Pmc21 InGaN2(110) [wurtzite (10-10)] on I4/mmm Bi2O2Se(112); r2SCAN+rVV10; work of separation (WoS) 1.66 J/m2; closest atomic contact across the interface 2.24 Å; dipole-induced potential shift at the interface 0.587 eV
C2/c Y2MoO6(100) on Pnma Cs2S(100); r2SCAN+rVV10; work of separation (WoS) 0.701 J/m2; closest atomic contact across the interface 2.75 Å; dipole-induced potential shift at the interface 2.01 eV
CrN (100)/NiF₂ (101); r2SCAN+rVV10; work of separation (WoS) 1.41 J/m2; closest atomic contact across the interface 1.99 Å; dipole-induced potential shift at the interface -0.74 eV
CaF₂ (110)/Ca₃AsN (100); r2SCAN+rVV10; work of separation (WoS) 1.35 J/m2; closest atomic contact across the interface 2.20 Å; dipole-induced potential shift at the interface 0.11 eV
P63/mmc Ti3Al(0001) on Pm-3m MgPd(111); r2SCAN+rVV10; work of separation (WoS) 3.38 J/m2; closest atomic contact across the interface 2.42 Å; Φ(Ti₃Al) − Φ(MgPd) -0.178 eV
Cu₂SnTe₃ (101)/Ge₂As₂Te₅ (0001); r2SCAN+rVV10 (remark: this method failed a lab check: work of separation); work of separation (WoS) 0.477 J/m2
TeO₃ (011̄2)/ferroelectric orthorhombic ZrO₂ (100); r2SCAN+rVV10; work of separation (WoS) 2.86 J/m2; closest atomic contact across the interface 1.87 Å; dipole-induced potential shift at the interface 1.14 eV
ZrRu (100)/PtGe₂ (101); r2SCAN+rVV10; work of separation (WoS) 3.94 J/m2; closest atomic contact across the interface 2.72 Å
WO₃ (001)/Y₂Ti₂O₇ (100); r2SCAN+rVV10; work of separation (WoS) 0.899 J/m2; closest atomic contact across the interface 2.02 Å; dipole-induced potential shift at the interface 0.773 eV
cubic C (100)/GeAsSe (001); r2SCAN+rVV10; work of separation (WoS) 0.22 J/m2; closest atomic contact across the interface 2.08 Å; dipole-induced potential shift at the interface 1.12 eV
PtGe (101)/Cu₂CdSnTe₄ (101); r2SCAN+rVV10 (remark: this method failed a lab check: work of separation); work of separation (WoS) 1.46 J/m2
MnO (100)/SnO₂ (100); r2SCAN+rVV10; work of separation (WoS) 1.60 J/m2; closest atomic contact across the interface 1.95 Å; dipole-induced potential shift at the interface -2.81 eV
Ba₂ZnN₂ (001)/RbLaSe₂ (101̄4); r2SCAN+rVV10; work of separation (WoS) 0.667 J/m2; closest atomic contact across the interface 2.36 Å; dipole-induced potential shift at the interface -1.92 eV
SrSn₂As₂ (0001)/Cu (111); r2SCAN+rVV10; work of separation (WoS) 1.37 J/m2; closest atomic contact across the interface 2.71 Å; Φ(SrSn₂As₂) − Φ(Cu) -1.01 eV
I41/amd ThSiO4(100) on Fm-3m ZrO2(111); r2SCAN+rVV10; work of separation (WoS) 1.59 J/m2; closest atomic contact across the interface 2.10 Å; dipole-induced potential shift at the interface 0.26 eV
HfSiO₄ (110)/Ca₂Ge (100); r2SCAN+rVV10; work of separation (WoS) 0.820 J/m2; closest atomic contact across the interface 2.25 Å; dipole-induced potential shift at the interface 1.26 eV